| formula | space group | functional | volume-specific absorption cross-section σ_abs/V of a small sphere in H₂O (400–700 nm) [μm²/μm³] | volume-specific absorption cross-section σ_abs/V of a small sphere in H₂O (700–1350 nm) [μm²/μm³] |
|---|---|---|---|---|
| Pd₉AuTe₂ | #123 | r2SCAN meta-GGA | 15 | 3.3 |
| antiperovskite Sm₃TlC | - | r2SCAN meta-GGA | 13 | 4.4 |
| YNi₄Zn₈ | #139 | r2SCAN meta-GGA | 16 | 5.3 |
| Sc₃RhIn₃Sn₂ | #189 | r2SCAN meta-GGA | 9.5 | 3.8 |
| Mg2RhPd | P4/mmm | r2SCAN meta-GGA | 21 | 5.3 |
| K2Ag2Te3 | Cmcm | r2SCAN+rVV10 | 5.3 | 3.3 |
| Sc₂Ir₁₂Si₇ | #174 | r2SCAN meta-GGA | 12 | 3.3 |
| Sc₂RhIn₈ | #123 | r2SCAN meta-GGA | 13 | 3.8 |
| Sc6MgZn5 | Immm | r2SCAN meta-GGA | 18 | 6.2 |
| Sc₃NbN₄ | #65 | r2SCAN meta-GGA | 27 | 11 |
| La₂IrSn | #11 | r2SCAN meta-GGA | 15 | 6.8 |
| Zr₄Ni₃As₈ | #115 | r2SCAN meta-GGA | 14 | 4.1 |